zincblende beryllium sulfide in F-43m, no. 216; LDA; cell volume: 110.2 Å³; number of formula units Z: 4
Fe3Co3Ni2Pd in P31m, no. 157; MACE-MPA-0 (machine-learned potential); cell volume: 107.2 Å³; number of atoms in the cell: 9